First-principles data

compound	symmetry	theory	result
ScRh3	P63/mmc	MACE-MPA-0 (machine-learned potential)	cell volume 122.0 Å³; number of formula units Z 2
scandium(III) telluride	Fddd	r2SCAN meta-GGA	cell volume (Z = 16) 2436 Å³
indium aluminum phosphide (In3Al2P5)	Imm2	GFN1-xTB (tight binding)	cell volume 482.8 Å³; number of formula units Z 2
ScAgNiGa	F-43m	DFT (PBEsol)	cell volume 243.5 Å³; number of atoms in the cell 16; volume per atom 15.22 Å³
ordered Ge0.25Sn0.75O2	P312	PET-OMAD-S+D3(BJ) (machine-learned potential)	cell volume (24 atoms) 512.5 Å³
Mg4SnSiO8	P3m1	HSE06 hybrid DFT	cell volume 157.8 Å³; number of formula units Z 1
Pb2PrSbO6	R-3	HSE06 hybrid DFT	cell volume (hexagonal axes, Z = 3) 464.4 Å³
magnesium platinum oxide (MgPtO3)	Cmcm	DFT (PBEsol)	cell volume 202.2 Å³; number of atoms in the cell 20; volume per atom 10.11 Å³